{"formula": "Ga₆PtRu₅", "sg": "Immm, orthorhombic", "xc": "r2SCAN", "imaginary dielectric function ε_2 (interband only) at 0.5 eV": 58, "imaginary dielectric function ε_2 (interband only) at 0.75 eV": 20, "imaginary dielectric function ε_2 (interband only) at 1 eV": 11, "imaginary dielectric function ε_2 (interband only) at 1.25 eV": 7.6, "imaginary dielectric function ε_2 (interband only) at 1.5 eV": 6.3, "imaginary dielectric function ε_2 (interband only) at 2 eV": 9.0}
{"formula": "AgBa₄Pd₃", "sg": "Pmm2, orthorhombic", "xc": "r2SCAN", "imaginary dielectric function ε_2 (interband only) at 0.5 eV": 18, "imaginary dielectric function ε_2 (interband only) at 0.75 eV": 14, "imaginary dielectric function ε_2 (interband only) at 1 eV": 18, "imaginary dielectric function ε_2 (interband only) at 1.25 eV": 18, "imaginary dielectric function ε_2 (interband only) at 1.5 eV": 15, "imaginary dielectric function ε_2 (interband only) at 2 eV": 12}
{"formula": "I₂PY₂", "sg": "P-3m1, trigonal", "xc": "r2SCAN+rVV10", "imaginary dielectric function ε_2 (interband only) at 3 eV": 4.0, "imaginary dielectric function ε_2 (interband only) at 5 eV": 5.3}
{"formula": "F₁₂K₃Mn₄", "sg": "Im-3m, cubic", "xc": "r2SCAN+U", "imaginary dielectric function ε_2 (interband only) at 0.5 eV": 2.9, "imaginary dielectric function ε_2 (interband only) at 0.75 eV": 0.69, "imaginary dielectric function ε_2 (interband only) at 1 eV": 0.26, "imaginary dielectric function ε_2 (interband only) at 1.25 eV": 0.13, "imaginary dielectric function ε_2 (interband only) at 1.5 eV": 0.09, "imaginary dielectric function ε_2 (interband only) at 2 eV": 0.02}
{"formula": "AlPt₂Zr₂", "sg": "P4/mbm, tetragonal", "xc": "r2SCAN", "imaginary dielectric function ε_2 (interband only) at 3 eV": 15, "imaginary dielectric function ε_2 (interband only) at 5 eV": 9.8}
{"formula": "Sr2Au3Ga4Sn", "sg": "P-4m2", "xc": "r2SCAN", "imaginary dielectric function ε_2 (interband only) at 3 eV": 12, "imaginary dielectric function ε_2 (interband only) at 5 eV": 5.0}
{"formula": "BaFe₂P₂", "sg": "I4/mmm, tetragonal", "xc": "r2SCAN", "imaginary dielectric function ε_2 (interband only) at 3 eV": 7.0, "imaginary dielectric function ε_2 (interband only) at 5 eV": 8.0}
{"formula": "IrSr₆Zn", "sg": "C2/m, monoclinic", "xc": "r2SCAN+rVV10", "imaginary dielectric function ε_2 (interband only) at 0.5 eV": 60, "imaginary dielectric function ε_2 (interband only) at 0.75 eV": 38, "imaginary dielectric function ε_2 (interband only) at 1 eV": 25, "imaginary dielectric function ε_2 (interband only) at 1.25 eV": 18, "imaginary dielectric function ε_2 (interband only) at 1.5 eV": 16, "imaginary dielectric function ε_2 (interband only) at 2 eV": 7.5}
{"formula": "Cu₃In", "sg": "Pmmn, orthorhombic", "xc": "r2SCAN", "imaginary dielectric function ε_2 (interband only) at 3 eV": 15, "imaginary dielectric function ε_2 (interband only) at 5 eV": 5.7}
{"formula": "B₁₈Ba₂Ca", "sg": "P4/mmm, tetragonal", "xc": "r2SCAN", "imaginary dielectric function ε_2 (interband only) at 0.5 eV": 0.01, "imaginary dielectric function ε_2 (interband only) at 0.75 eV": 0.01, "imaginary dielectric function ε_2 (interband only) at 1 eV": 0.03, "imaginary dielectric function ε_2 (interband only) at 1.25 eV": 0.06, "imaginary dielectric function ε_2 (interband only) at 1.5 eV": 0.11, "imaginary dielectric function ε_2 (interband only) at 2 eV": 1.3}
{"formula": "Pd₇Si₂Y", "sg": "I4/mmm, tetragonal", "xc": "r2SCAN", "imaginary dielectric function ε_2 (interband only) at 0.5 eV": 53, "imaginary dielectric function ε_2 (interband only) at 0.75 eV": 35, "imaginary dielectric function ε_2 (interband only) at 1 eV": 19, "imaginary dielectric function ε_2 (interband only) at 1.25 eV": 14, "imaginary dielectric function ε_2 (interband only) at 1.5 eV": 17, "imaginary dielectric function ε_2 (interband only) at 2 eV": 22}
{"formula": "AlCuGaTa", "sg": "Pmmm, orthorhombic", "xc": "r2SCAN", "imaginary dielectric function ε_2 (interband only) at 3 eV": 16, "imaginary dielectric function ε_2 (interband only) at 5 eV": 13}
{"formula": "GeLaPt", "sg": "I4₁md, tetragonal", "xc": "r2SCAN", "imaginary dielectric function ε_2 (interband only) at 0.5 eV": 52, "imaginary dielectric function ε_2 (interband only) at 0.75 eV": 43, "imaginary dielectric function ε_2 (interband only) at 1 eV": 33, "imaginary dielectric function ε_2 (interband only) at 1.25 eV": 25, "imaginary dielectric function ε_2 (interband only) at 1.5 eV": 17, "imaginary dielectric function ε_2 (interband only) at 2 eV": 11}
{"formula": "Au₂Ca₃Sn₂", "sg": "C2/m, monoclinic", "xc": "r2SCAN", "imaginary dielectric function ε_2 (interband only) at 3 eV": 6.9, "imaginary dielectric function ε_2 (interband only) at 5 eV": 6.2}
{"formula": "Bi4As3S", "sg": "Pm", "xc": "r2SCAN+rVV10", "imaginary dielectric function ε_2 (interband only) at 3 eV": 13, "imaginary dielectric function ε_2 (interband only) at 5 eV": 3.0}
{"formula": "AgCoSe₂", "sg": "P2₁/m, monoclinic", "xc": "r2SCAN", "imaginary dielectric function ε_2 (interband only) at 3 eV": 9.9, "imaginary dielectric function ε_2 (interband only) at 5 eV": 7.1}
{"formula": "CaGa₃Mg", "sg": "Cmcm, orthorhombic", "xc": "r2SCAN", "imaginary dielectric function ε_2 (interband only) at 0.5 eV": 44, "imaginary dielectric function ε_2 (interband only) at 0.75 eV": 26, "imaginary dielectric function ε_2 (interband only) at 1 eV": 18, "imaginary dielectric function ε_2 (interband only) at 1.25 eV": 12, "imaginary dielectric function ε_2 (interband only) at 1.5 eV": 11, "imaginary dielectric function ε_2 (interband only) at 2 eV": 19}
{"formula": "SbTe₄Ti", "sg": "C2/m, monoclinic", "xc": "r2SCAN+rVV10", "imaginary dielectric function ε_2 (interband only) at 0.5 eV": 17, "imaginary dielectric function ε_2 (interband only) at 0.75 eV": 20, "imaginary dielectric function ε_2 (interband only) at 1 eV": 22, "imaginary dielectric function ε_2 (interband only) at 1.25 eV": 20, "imaginary dielectric function ε_2 (interband only) at 1.5 eV": 17, "imaginary dielectric function ε_2 (interband only) at 2 eV": 12}
{"formula": "AgPu₂S₄", "sg": "Fd-3m, cubic", "xc": "r2SCAN+rVV10", "imaginary dielectric function ε_2 (interband only) at 0.5 eV": 2.0, "imaginary dielectric function ε_2 (interband only) at 0.75 eV": 3.9, "imaginary dielectric function ε_2 (interband only) at 1 eV": 3.5, "imaginary dielectric function ε_2 (interband only) at 1.25 eV": 3.1, "imaginary dielectric function ε_2 (interband only) at 1.5 eV": 3.6, "imaginary dielectric function ε_2 (interband only) at 2 eV": 3.7}
{"formula": "PtTe₄Y₅", "sg": "I4/mmm, tetragonal", "xc": "r2SCAN+rVV10", "imaginary dielectric function ε_2 (interband only) at 3 eV": 7.1, "imaginary dielectric function ε_2 (interband only) at 5 eV": 9.5}
{"formula": "Ba₂Pd₁₂Si₇", "sg": "P-6, hexagonal", "xc": "r2SCAN", "imaginary dielectric function ε_2 (interband only) at 3 eV": 11, "imaginary dielectric function ε_2 (interband only) at 5 eV": 6.6}
{"formula": "Fe₂PtV", "sg": "P4/mmm, tetragonal", "xc": "r2SCAN", "imaginary dielectric function ε_2 (interband only) at 0.5 eV": 53, "imaginary dielectric function ε_2 (interband only) at 0.75 eV": 24, "imaginary dielectric function ε_2 (interband only) at 1 eV": 17, "imaginary dielectric function ε_2 (interband only) at 1.25 eV": 27, "imaginary dielectric function ε_2 (interband only) at 1.5 eV": 32, "imaginary dielectric function ε_2 (interband only) at 2 eV": 43}
{"formula": "YCo2SiB", "sg": "I4mm", "xc": "r2SCAN", "imaginary dielectric function ε_2 (interband only) at 3 eV": 9.2, "imaginary dielectric function ε_2 (interband only) at 5 eV": 6.6}
{"formula": "BaIr2GaAs", "sg": "I4mm", "xc": "r2SCAN", "imaginary dielectric function ε_2 (interband only) at 3 eV": 12, "imaginary dielectric function ε_2 (interband only) at 5 eV": 6.8}